Simulation summary

r²SCAN+rVV10 gives CsBiGeTe3 in P21/m a volume of 39 Å³/atom.
r²SCAN+rVV10 with HSE06 band edges predicts that the vanadium nitride (100) [Fm-3m]/zirconium oxysulfide (100) [P213] interface (remark: this method failed a lab check: a barrier's change between two metals on one substrate) has an electron barrier of 1.38 eV and a hole barrier of 2.11 eV.